β-MoB2 (R-3m)
functional: r2SCAN+rVV10
volume of the unit cell (hexagonal axes): 163.4 Å³
number of formula units Z: 6

NiCoFe (P3m1, no. 156)
functional: DFT (PBE)
volume of the unit cell (3 atoms): 33.51 Å³
volume per atom: 11.17 Å³

Hf8MoW3Pb4 (I4/mmm)
functional: DFT (PBEsol)
unit-cell volume (32 atoms): 639.7 Å³

EuGeN (P4/nmm)
functional: r2SCAN meta-GGA
unit cell volume: 103.1 Å³
number of atoms in the cell: 6

Ni₂ZrB₂ (I4/mmm, no. 139)
functional: r2SCAN meta-GGA
unit cell volume (Z = 2): 102.9 Å³
volume per atom: 10.29 Å³

CuCNTe (R3m, no. 160)
functional: vdW-DF-cx
unit cell volume (hexagonal axes): 285.8 Å³
number of formula units Z: 3

CoEu₃Si₂Ge (C2/m, no. 12)
functional: PBE+U
conventional cell volume: 662.8 Å³
number of atoms in the cell: 28

Zr₂Cu (C2/m, no. 12)
functional: DFT (PBEsol)
volume of the unit cell (Z = 4): 225.6 Å³